Computed values

When amorphous Ta59La41 oxide is calculated with r2SCAN+rVV10 (remark: a learned potential made the glass), the vibrational specific heat (harmonic, T = 100 K) is 0.140 kJ/(kg K), the vibrational specific heat (harmonic, T = 150 K) is 0.199 kJ/(kg K), the vibrational specific heat (harmonic, T = 200 K) is 0.244 kJ/(kg K), the vibrational specific heat (harmonic, T = 250 K) is 0.277 kJ/(kg K), the vibrational specific heat (harmonic, T = 300 K) is 0.301 kJ/(kg K) and the vibrational specific heat (harmonic, T = 400 K) is 0.332 kJ/(kg K).
We ran r2SCAN+rVV10 on non-crystalline Si–Al–Mg–Sr–O–N (18.6 at.% Si, 10.2 at.% Al, 10.2 at.% Mg, 5.3 at.% Sr, 31.2 at.% O and 24.5 at.% N) (remark: a learned potential made the glass) and found that its vibrational specific heat (harmonic, T = 100 K) is 0.226 kJ/(kg K), its vibrational specific heat (harmonic, T = 150 K) is 0.372 kJ/(kg K), its vibrational specific heat (harmonic, T = 200 K) is 0.497 kJ/(kg K), its vibrational specific heat (harmonic, T = 250 K) is 0.600 kJ/(kg K), its vibrational specific heat (harmonic, T = 300 K) is 0.683 kJ/(kg K) and its vibrational specific heat (harmonic, T = 400 K) is 0.800 kJ/(kg K).
We ran DFT-r2SCAN on a-Fe0.69Cr0.21Nb0.1 (remark: a learned potential made the glass; some cells are partly ordered) and found that its vibrational specific heat (harmonic, T = 100 K) is 0.241 kJ/(kg K), its vibrational specific heat (harmonic, T = 150 K) is 0.321 kJ/(kg K), its vibrational specific heat (harmonic, T = 200 K) is 0.360 kJ/(kg K), its vibrational specific heat (harmonic, T = 250 K) is 0.382 kJ/(kg K), its vibrational specific heat (harmonic, T = 300 K) is 0.394 kJ/(kg K) and its vibrational specific heat (harmonic, T = 400 K) is 0.407 kJ/(kg K).
When non-crystalline S0.43Te0.22Sb0.19Ge0.16 is calculated with r2SCAN+rVV10 (remark: a learned potential made the glass), the vibrational specific heat (harmonic, T = 100 K) is 0.208 kJ/(kg K), the vibrational specific heat (harmonic, T = 150 K) is 0.253 kJ/(kg K), the vibrational specific heat (harmonic, T = 200 K) is 0.278 kJ/(kg K), the vibrational specific heat (harmonic, T = 250 K) is 0.292 kJ/(kg K), the vibrational specific heat (harmonic, T = 300 K) is 0.302 kJ/(kg K) and the vibrational specific heat (harmonic, T = 400 K) is 0.311 kJ/(kg K).
When non-crystalline SiCNH (atomic ratio Si:C:N:H = 51:28:15:6, ρ = 2.191 g/cm³) is calculated with r2SCAN+rVV10 (remark: a learned potential made the glass), the vibrational specific heat (harmonic, T = 500 K) is 1.01 kJ/(kg K) and the vibrational specific heat (harmonic, T = 600 K) is 1.07 kJ/(kg K).
We ran r2SCAN+rVV10 on non-crystalline lanthanum aluminum oxide (Al/(La+Al) = 0.1) (remark: a learned potential made the glass) and found that its vibrational specific heat (harmonic, T = 500 K) is 0.384 kJ/(kg K) and its vibrational specific heat (harmonic, T = 600 K) is 0.392 kJ/(kg K).
When non-crystalline In0.57Hf0.25Al0.18Ox is calculated with r2SCAN+rVV10 (remark: a learned potential made the glass), the vibrational specific heat (harmonic, T = 500 K) is 0.416 kJ/(kg K) and the vibrational specific heat (harmonic, T = 600 K) is 0.430 kJ/(kg K).
When amorphous C58H32Si10 at 2.470 g/cm³ is calculated with r2SCAN+rVV10 (remark: a learned potential made the glass; the glass is under strong stress), the vibrational specific heat (harmonic, T = 500 K) is 1.36 kJ/(kg K) and the vibrational specific heat (harmonic, T = 600 K) is 1.55 kJ/(kg K).